| Compound | Space group | Theory | Result |
|---|---|---|---|
| CdSb2 | P43212 | DFT (r2SCAN) | volume of the unit cell (Z = 8) 864.0 Å³ |
| GaInO2 | I4/mmm | DFT (r2SCAN) | volume of the conventional unit cell 438.7 Å³; number of formula units Z 8; volume per atom 13.71 Å³ |
| Y4Cu3In | Pmm2 | DFT (r2SCAN) | volume of the conventional unit cell (Z = 1) 185.5 Å³ |
| Na2YScS4 | P2/m | hybrid DFT (HSE06) | cell volume (8 atoms) 171.4 Å³; volume per atom 21.42 Å³ |
| Ac2SeSH2 | C2/m | hybrid DFT (HSE06) | volume of the unit cell 250.7 Å³; number of formula units Z 2 |
| Ge2Sb2Se2Te3 | Cm | DFT-PBEsol | unit cell volume 503.0 Å³; number of formula units Z 2; volume per atom 27.94 Å³ |
| Bi4Ag5S9 | I4/mmm | r2SCAN+rVV10 | cell volume V (Z = 2) 775.4 Å³ |
| Nb5Ge3B | I4/mcm | DFT (r2SCAN) | conventional cell volume (Z = 4) 576.7 Å³; volume per atom 16.02 Å³ |